{"formula": "SrAg2SiSe4", "sg": "I222", "case": "(011) surface, ending in half a plane of Sr over Se, from the bulk band edges", "xc": "r²SCAN+rVV10", "E_vac − E_CBM [eV]": 2.67}
{"formula": "Ag2GeS3", "sg": "Imm2", "case": "(010) surface, thickness t = 11.6 Å", "xc": "HSE06", "E_vac − E_CBM [eV]": 4.59}
{"formula": "Li3SrMnN3", "sg": "R-3", "case": "(0001) surface, 3 Li termination above 3 N, from the bulk band edges", "xc": "r2SCAN", "E_vac − E_CBM [eV]": 1.08}
{"formula": "Al2B4N5P", "sg": "R3", "case": "freestanding sheet, layer count 2", "xc": "HSE12s", "remark": "doubtful", "E_vac − E_CBM [eV]": 4.10}
{"formula": "Ba2P2O7", "sg": "Pnma", "case": "(001) surface, Ba termination above 2 O, from the bulk band edges", "xc": "HSE06", "E_vac − E_CBM [eV]": -0.45}
{"formula": "IrP2", "sg": "P21/c", "case": "(100) surface, ending in P over Ir, from the bulk band edges", "xc": "r2SCAN", "E_vac − E_CBM [eV]": 4.67}
{"formula": "InGeS3", "sg": "P-31m", "case": "freestanding sheet, 1L nanosheet", "xc": "HISS", "E_vac − E_CBM [eV]": 4.11}
{"formula": "Ba2La2Se5", "sg": "Cmce", "case": "(201) surface, ending in La over BaSe2, from the bulk band edges", "xc": "r²SCAN+rVV10", "E_vac − E_CBM [eV]": 2.51}
{"formula": "10H-ZnS", "case": "(10-10) surface, Zn3S3 termination above Zn4S4, from the bulk band edges", "xc": "HSE06", "E_vac − E_CBM [eV]": 3.57, "experiment": "ZnS (zincblende, F-43m): surface electron affinity 3.9 eV"}
{"formula": "ordered Mg0.5Zn0.5Se", "sg": "Pna2_1", "case": "(110) surface, thickness t = 10.7 Å", "xc": "PBEsol", "E_vac − E_CBM [eV]": 3.76}
{"formula": "KNiPO4·H2O", "sg": "Pmn2_1", "case": "(110) surface, H (out of KH) termination above O, H, O, K (out of KH) and Ni, from the bulk band edges", "xc": "r²SCAN+U", "E_vac − E_CBM [eV]": 1.75}
{"formula": "SrS3", "sg": "Aea2", "case": "(100) surface, S termination above SrS, from the bulk band edges", "xc": "HSE06", "E_vac − E_CBM [eV]": 2.88}
{"formula": "CaMg(AsO4)F", "sg": "C2/c", "case": "(100) surface, O termination above O and CaMgAsF, from the bulk band edges", "xc": "HSE06", "E_vac − E_CBM [eV]": 2.38}
{"formula": "ordered In0.5Al0.5N", "sg": "I-42d", "case": "(101) surface, half a layer of N termination above In, from the bulk band edges", "xc": "r2SCAN", "E_vac − E_CBM [eV]": 3.05}
{"formula": "CdSn5O6", "case": "freestanding sheet, biaxially strained in plane by +1.6%", "xc": "PBEsol", "remark": "doubtful", "E_vac − E_CBM [eV]": 3.13}
{"formula": "Zr2Ni2GaBi", "sg": "I-42d", "case": "(001) surface, Zr termination above GaBi, from the bulk band edges", "xc": "r2SCAN", "E_vac − E_CBM [eV]": 3.65}
{"formula": "SrAl2Te4", "sg": "I422", "case": "(100) surface, thickness t = 8.2 Å", "xc": "HSE06", "E_vac − E_CBM [eV]": 3.29}
{"formula": "Al2Ge2O7", "sg": "C2/c", "case": "(001) surface, Al termination above 2 O, from the bulk band edges", "xc": "HSE06", "E_vac − E_CBM [eV]": 2.37}
{"formula": "TaMoSe3Te", "case": "sheet", "xc": "r2SCAN", "E_vac − E_CBM [eV]": 5.10}
{"formula": "CoC4N2H4Cl2", "sg": "Cmmm", "case": "sheet, 1 layer", "xc": "HISS", "E_vac − E_CBM [eV]": 3.73}
{"formula": "ordered GaP0.4As0.2Sb0.4", "sg": "Imm2", "case": "(010) surface, thickness t = 8.1 Å", "xc": "WC", "E_vac − E_CBM [eV]": 4.01}
{"formula": "ScBiSe3", "sg": "P21/m", "case": "(010) surface, 7.9 Å film", "xc": "LDA", "E_vac − E_CBM [eV]": 4.40}
{"formula": "Ni2PtF8", "sg": "C2/m", "case": "(110) surface, thickness t = 10.8 Å", "xc": "HISS", "remark": "not the ground state", "E_vac − E_CBM [eV]": 3.70}
{"formula": "melilite-type Dy2Be2GeO7", "case": "(101) surface, BeO (out of BeO2) termination above O (out of BeO2) and DyO, from the bulk band edges", "xc": "r2SCAN", "remark": "4f levels left out", "E_vac − E_CBM [eV]": 2.20}